Q: What does PBEsol give for Mg2PbGeN4 [Pmn21]?
A: The volume of the conventional unit cell is 212.9 Å³ and the number of atoms in the cell is 16.

Q: What does r2SCAN give for RhPtZn3Sn2 [P63/mmc]?
A: The volume of the conventional unit cell (14 atoms) is 248.6 Å³ and the volume per atom is 17.76 Å³.

Task: estimate the r2SCAN result for monoclinic AuBiO$_{2}$ [P2$_{1}$/m].
Answer: volume of the conventional unit cell 140.1 Å³ and number of formula units Z 2

Q: What does vdW-DF2 give for stibnite Sb2S3 [Pnma]?
A: The volume of the conventional unit cell is 573.8 Å³ and the number of formula units Z is 4.

Task: estimate the r2SCAN0 result for orthorhombic Li$_{2}$CdGeS$_{4}$ [Pmn2$_{1}$].
Answer: volume of the conventional unit cell (Z = 2) 337.6 Å³

Task: estimate the HSE06 result for Mg2PbHg4Te7 [R3m].
Answer: volume of the conventional unit cell (hexagonal axes, Z = 3) 1531 Å³

Q: What does rigid-ion Morse (force field) give for BaCaTi2O6 [P4/mmm]?
A: The volume of the conventional unit cell is 121.1 Å³ and the number of atoms in the cell is 10.

Task: estimate the PET-OMAD-S (machine-learned potential) result for zinc-blende GeC [F-43m].
Answer: volume of the conventional unit cell (Z = 4) 95.09 Å³